When orthorhombic Ca₂AsF (No. 59) is calculated with r²SCAN, the cell volume V (8 atoms) is 178.2 Å³.
When β-NaFeO2-type LiInSe₂ is calculated with GGA-PBE, the unit cell volume (Z = 4) is 434.0 Å³.
We ran vdW-DF3-opt2 on Pd2Ga (Pnma) and found that its conventional cell volume is 176.3 Å³ and its number of formula units Z is 4.
We ran HSE06 on rhombohedral Ba₃(AsO₄)₂ (No. 166) and found that its unit cell volume (hexagonal axes) is 619.7 Å³, its number of formula units Z is 3 and its volume per atom is 15.89 Å³.